Simulation summary

When Ga3Ir2 in No. 164 is calculated with vdW-DF-C09, the unit cell volume (Z = 1) is 79.79 Å³ and the volume per atom is 15.96 Å³.
When TaKAs2 in No. 122 is calculated with PET-OMat-S (machine-learned potential), the unit cell volume is 556.4 Å³ and the number of formula units Z is 4.
We ran r2SCAN on divanadium carbide in No. 140 and found that its unit cell volume (12 atoms) is 118.1 Å³ and its volume per atom is 9.839 Å³.
When nitrogen in No. 205 is calculated with r2SCAN+D3(BJ), the unit cell volume (8 atoms) is 158.0 Å³.
When PtTi5 in No. 65 is calculated with PBEsol, the unit cell volume (12 atoms) is 190.4 Å³ and the volume per atom is 15.87 Å³.
When Au2AgLa in No. 139 is calculated with PET-OMat-S (machine-learned potential), the unit cell volume is 183.9 Å³, the number of formula units Z is 2 and the volume per atom is 22.99 Å³.
We ran r2SCAN on Pd7Y3P4 in No. 12 and found that its unit cell volume is 465.6 Å³ and its number of formula units Z is 2.
We ran r2SCAN on InMgRbBr6 in No. 149 and found that its unit cell volume is 322.0 Å³ and its number of atoms in the cell is 9.
When PaTl3Se4 in No. 65 is calculated with r2SCAN+rVV10, the unit cell volume (16 atoms) is 493.3 Å³.
We ran r2SCAN on BiAg3Te4 in No. 139 and found that its unit cell volume (Z = 2) is 436.5 Å³.
When ordered Sn0.375Si0.625 in No. 38 is calculated with GFN1-xTB (tight binding), the unit cell volume is 406.0 Å³ and the number of atoms in the cell is 16.
When ZnCs2GeCl6 in No. 225 is calculated with HISS (remark: doubtful: the cell's symmetry or starting geometry may have kept it from a lower structure), the unit cell volume (40 atoms) is 1088 Å³.